* orthorhombic InNbO$_{4}$ in No. 65: SevenNet-l3i5+D3(BJ) (machine-learned potential) cell volume (12 atoms) 152.0 Å³, volume per atom 12.67 Å³
* trigonal BiSb$_{4}$Te$_{2}$ in No. 164: r2SCAN+D4 cell volume (Z = 6) 1372 Å³
* monoclinic LaYTa$_{2}$O$_{8}$ in No. 5: DFT (PBE) cell volume (Z = 2) 318.0 Å³, volume per atom 13.25 Å³
* GeBiSbSe4 in I-4m2: SevenNet-0 (machine-learned potential) cell volume (Z = 2) 392.4 Å³
* NiPS3 in C2/m: vdW-DF3-opt2 cell volume 359.0 Å³, number of atoms in the cell 20, volume per atom 17.95 Å³
* cubic Cs$_{3}$KBr$_{4}$ in No. 229: DFT (PBE) cell volume 646.9 Å³, number of formula units Z 2
* WIr2In in P4/mmm: hybrid DFT (HSE06) cell volume 62.77 Å³, number of atoms in the cell 4, volume per atom 15.69 Å³
* hexagonal Zr$_{2}$Ir$_{3}$Ga in No. 194: DFT (r2SCAN) cell volume 199.2 Å³, number of atoms in the cell 12
* ScAsS in Pnma: r2SCAN+rVV10 cell volume 216.2 Å³, number of formula units Z 4
* triclinic Lu$_{8}$PdGe$_{3}$O$_{20}$ in No. 1: DFT (r2SCAN) cell volume (Z = 1) 418.2 Å³
* trigonal ordered Rb$_{0.5}$K$_{0.5}$ZnSb in No. 164: revTPSS cell volume 189.7 Å³, number of atoms in the cell 6, volume per atom 31.62 Å³
* rhombohedral SrBiSbSnO$_{6}$ in No. 146: DFT (LDA) cell volume (hexagonal axes, 30 atoms) 449.8 Å³
* orthorhombic RuNi$_{2}$ in No. 38: DFT (LDA) cell volume (12 atoms) 134.5 Å³
* monoclinic GeSi$_{3}$ in No. 10: DFT (PBEsol) cell volume 165.1 Å³, number of formula units Z 2
* monoclinic Re$_{2}$MoTe$_{6}$ in No. 12: r2SCAN+rVV10 cell volume (Z = 2) 452.7 Å³
* monoclinic Ni$_{7}$Ga$_{3}$ in No. 12: DFT (r2SCAN) cell volume 224.8 Å³, number of atoms in the cell 20
* monoclinic FeCoSn$_{2}$ in No. 4: SevenNet-l3i5 (machine-learned potential) cell volume (Z = 2) 129.9 Å³
* Fe6GaGe in P4/mmm: DFT (r2SCAN) cell volume 96.80 Å³, number of atoms in the cell 8, volume per atom 12.10 Å³
* FeCoPd in P3m1: DFT (PBE) cell volume 39.10 Å³, number of atoms in the cell 3
* tetragonal perovskite BaTiO$_{3}$: DFT (PBEsol) cell volume 64.06 Å³, number of atoms in the cell 5
* AgHgAsS3 in Cc: DFT (PBEsol) cell volume 515.7 Å³, number of atoms in the cell 24
* tetragonal Cr$_{2}$Fe$_{5}$Ni in No. 139: DFT (PBEsol) (remark: doubtful) cell volume (16 atoms) 169.5 Å³
* trigonal Ga$_{3}$B$_{3}$As$_{4}$Sb$_{2}$ in No. 156: DFT (PBEsol) (remark: doubtful: two programs disagree under PBEsol) cell volume (Z = 1) 235.1 Å³
* YWN3 in P21/m: DFT (PBEsol) cell volume 154.0 Å³, number of atoms in the cell 10